r²SCAN gives Rb6IrF12 (R-3) an energy above the convex hull of 72 meV per atom, a cohesive energy E_c of 3.53 eV per atom, a density of 3.33 g/cc, a formation energy E_f calculated with spin–orbit coupling (SOC) of -2.377 eV per atom and a binding energy per atom relative to free atoms (SOC included) of 3.50 eV per atom.
r²SCAN+rVV10 predicts that CeTl2GeSe4 (P2/m) has an energy above the convex hull of 74 meV per atom, a cohesive energy E_c of 3.90 eV per atom, a density of 6.92 g/cc and a formation energy E_f calculated with spin–orbit coupling (SOC) of -0.882 eV per atom.
r²SCAN gives LaSbO4 (C2/c) an energy above the convex hull of 43 meV per atom, a cohesive energy E_c of 5.51 eV per atom, a density of 6.43 g/cc and a formation energy E_f calculated with spin–orbit coupling (SOC) of -2.531 eV per atom.
r²SCAN predicts that Sn2Ni2NbSc (Pmn21) has an energy above the convex hull of 0.0 meV per atom, a cohesive energy E_c of 4.96 eV per atom, a density of 7.47 g/cc and a formation energy E_f calculated with spin–orbit coupling (SOC) of -0.580 eV per atom.
Measurements on CdCsCl3 (P63/mmc) find a density of 3.96 g/cm³ (single crystal, measured density). r²SCAN+rVV10 predicts that hexagonal CdCsCl3 has an energy above the convex hull of 0.0 meV per atom, a cohesive energy E_c of 3.07 eV per atom and a density of 4.04 g/cc.
r²SCAN predicts that InCdIO6 (P-31c) has an energy above the convex hull of 0.0 meV per atom, a cohesive energy E_c of 3.41 eV per atom, a density of 6.39 g/cc and a formation energy E_f calculated with spin–orbit coupling (SOC) of -0.977 eV per atom.
r²SCAN+rVV10 predicts that HoRbTe2 (R-3m) (remark: 4f levels left out) has an energy above the convex hull of 0.0 meV per atom, a density of 5.78 g/cc and a formation energy E_f calculated with spin–orbit coupling (SOC) of -1.627 eV per atom.
r²SCAN+U predicts that Ni5Ba6O15 (R32) has an energy above the convex hull of 0.0 meV per atom and a density of 6.21 g/cc.
r²SCAN+rVV10 gives AlPbRbTe3 (Cmcm) an energy above the convex hull of 41 meV per atom, a cohesive energy E_c of 3.30 eV per atom, a density of 5.33 g/cc and a formation energy E_f calculated with spin–orbit coupling (SOC) of -0.727 eV per atom.
r²SCAN gives Cm4TiO4Se4 (C2/m) an energy above the convex hull of 0.0 meV per atom, a cohesive energy E_c of 5.96 eV per atom, a density of 8.87 g/cc, a total magnetization of 0.00 μB per formula unit and a formation energy E_f calculated with spin–orbit coupling (SOC) of -2.769 eV per atom.
r²SCAN+rVV10 predicts that Rb2SrZrSe4 (P2/m) has an energy above the convex hull of 37 meV per atom, a cohesive energy E_c of 4.30 eV per atom and a density of 4.52 g/cc.
Measurements on CeCsGeS4 (orthorhombic) find a density of 3.954 g/cm³ (single crystal, calculated from X-ray cell). r²SCAN+rVV10 gives CeCsGeS4 (P21/m) an energy above the convex hull of 6 meV per atom, a cohesive energy E_c of 4.58 eV per atom and a density of 4.00 g/cc.
r²SCAN predicts that NbZnF6 (P-1) has an energy above the convex hull of 20 meV per atom, a cohesive energy E_c of 4.64 eV per atom and a density of 4.13 g/cc.
r²SCAN+rVV10 predicts that SnMgAsP (Cc) has an energy above the convex hull of 2 meV per atom, a cohesive energy E_c of 3.37 eV per atom, a density of 3.97 g/cc and a formation energy E_f calculated with spin–orbit coupling (SOC) of -0.400 eV per atom.
r²SCAN predicts that La2MgGeO6 (R-3) has an energy above the convex hull of 0.0 meV per atom, a cohesive energy E_c of 6.17 eV per atom and a density of 6.66 g/cc.
r²SCAN gives Li4Sc3NpSe8 (R-3m) an energy above the convex hull of 22 meV per atom, a cohesive energy E_c of 4.48 eV per atom, a density of 4.94 g/cc and a formation energy E_f calculated with spin–orbit coupling (SOC) of -1.771 eV per atom.
r²SCAN+rVV10 gives Tl2PbIn2Cl6 (C2/m) an energy above the convex hull of 81 meV per atom, a cohesive energy E_c of 3.05 eV per atom, a density of 4.84 g/cc and a formation energy E_f calculated with spin–orbit coupling (SOC) of -1.080 eV per atom.
r²SCAN+U predicts that InCu2F6 (P-1) has an energy above the convex hull of 89 meV per atom and a density of 5.09 g/cc.
r²SCAN+U gives NaFeCmWO6 (P21) an energy above the convex hull of 0.0 meV per atom, a density of 8.37 g/cc and a total magnetization of 0.00 μB per formula unit.
r²SCAN gives horváthite-(Y) (NaYCO3F2) an energy above the convex hull of 0.0 meV per atom, a cohesive energy E_c of 5.84 eV per atom and a density of 3.47 g/cc.
r²SCAN+rVV10 predicts that SbAs3Te6 (P21/m) has an energy above the convex hull of 31 meV per atom, a cohesive energy E_c of 2.71 eV per atom, a density of 5.90 g/cc and a formation energy E_f calculated with spin–orbit coupling (SOC) of -0.002 eV per atom.
r²SCAN predicts that Ba2(CN2)F2 (P-3m1) has an energy above the convex hull of 6 meV per atom, a cohesive energy E_c of 5.61 eV per atom and a density of 4.15 g/cc.
r²SCAN+rVV10 predicts that HgPbAg2Cl6 (R3) has an energy above the convex hull of 47 meV per atom, a cohesive energy E_c of 2.72 eV per atom, a density of 5.40 g/cc and a formation energy E_f calculated with spin–orbit coupling (SOC) of -0.878 eV per atom.
r²SCAN+U gives Y2ZnCrO6 (P-1) an energy above the convex hull of 85 meV per atom and a density of 5.81 g/cc.
r²SCAN gives Ti4SrBa3O12 (I4mm) an energy above the convex hull of 6 meV per atom, a cohesive energy E_c of 6.45 eV per atom and a density of 5.77 g/cc.
r²SCAN+U predicts that BaNp(PO4)2 (C2/c) has an energy above the convex hull of 0.0 meV per atom and a density of 5.93 g/cc.
r²SCAN+U gives KV2O7Se (Pnma) an energy above the convex hull of 0.0 meV per atom and a density of 3.22 g/cc.
r²SCAN+U predicts that CrDyO4 (I4122) (remark: 4f levels left out) has an energy above the convex hull of 0.0 meV per atom, a density of 5.88 g/cc and a μ_net without 4f moments of 1 μB per formula unit.
r²SCAN+rVV10 predicts that Al5CuTe8 (F-43m) has an energy above the convex hull of 59 meV per atom, a cohesive energy E_c of 3.50 eV per atom, a density of 5.38 g/cc and a formation energy E_f calculated with spin–orbit coupling (SOC) of -0.424 eV per atom.
r²SCAN predicts that BaPtAs2O8 (C2/m) has an energy above the convex hull of 21 meV per atom, a cohesive energy E_c of 4.59 eV per atom, a density of 5.82 g/cc and a formation energy E_f calculated with spin–orbit coupling (SOC) of -1.580 eV per atom.
r²SCAN+rVV10 predicts that CdHg3S4 (Pmn21) has an energy above the convex hull of 36 meV per atom, a cohesive energy E_c of 2.32 eV per atom, a density of 6.87 g/cc and a formation energy E_f calculated with spin–orbit coupling (SOC) of -0.350 eV per atom.
r²SCAN+rVV10 predicts that Cs2Tl2IrO4 (C2/m) has an energy above the convex hull of 51 meV per atom, a cohesive energy E_c of 3.88 eV per atom, a density of 7.66 g/cc and a formation energy E_f calculated with spin–orbit coupling (SOC) of -1.047 eV per atom.